DFT results

Q: What does r²SCAN give for the TlPb3Se4(010) surface [Cmmm, orthorhombic] (remark: on the TlPbSe2 side of (010), next to Se)?
A: The kinetic barrier to dissociation of surface-bound CO2 with the r2SCAN meta-GGA is 3.07 eV, the r²SCAN barrier height E_b for dissociative chemisorption of gaseous CO2 is 2.926 eV and the r2SCAN saddle-point energy for CO2 dissociation is 2.93 eV.